CdNiO₄Sn (space group Imma, no. 74) was studied in r²SCAN+U, where its unit cell volume (Z = 4) equals 352.2 Å³.

Within r²SCAN+rVV10, Al₂S₅Zn₂ (space group P2₁, no. 4) is found to have a unit cell volume of 367.2 Å³, a number of formula units Z of 2 and a volume per atom of 20.40 Å³.

Within HSE, Zn2SiO4-III (space group Pnma) is found to have a unit cell volume (28 atoms) of 352.5 Å³.

AgZnGaTe3 (space group C2221) was studied in r²SCAN, where its unit cell volume (Z = 4) equals 718.8 Å³.

Within DFT-LDA, WNi2 (space group P6/mmm) is found to have a unit cell volume of 35.05 Å³ and a number of formula units Z of 1.

Cl₄Hg₆Pt (space group C2/m, no. 12) was studied in r²SCAN+rVV10, where its unit cell volume equals 600.6 Å³ and its number of formula units Z equals 2.

Within SevenNet-l3i5 (machine-learned potential), O₆Pb₂SnTi (space group P4mm, no. 99) is found to have a unit cell volume (Z = 1) of 138.0 Å³ and a volume per atom of 13.80 Å³.

CrPt₂Rh (space group P3₁21, no. 152) was studied in r²SCAN, where its unit cell volume equals 172.2 Å³ and its number of formula units Z equals 3.

Within MACE-MPA-0 (machine-learned potential), CoLi₂S₄Sn (space group Fmm2, no. 42) is found to have a unit cell volume (32 atoms) of 674.4 Å³ and a volume per atom of 21.07 Å³.

Within GGA-PBEsol, Ga₂Se₆Zn₃ (space group R3, no. 146) is found to have a unit cell volume (hexagonal axes) of 771.6 Å³ and a number of atoms in the cell of 33.

B₂₆Be₂HfMg₃ (space group C2, no. 5) was studied in r²SCAN+rVV10, where its unit cell volume equals 532.5 Å³, its number of formula units Z equals 2 and its volume per atom equals 8.320 Å³.

B₄H₄S₆ (space group P1, no. 1) was studied in r²SCAN+D4, where its unit cell volume equals 247.9 Å³ and its number of atoms in the cell equals 14.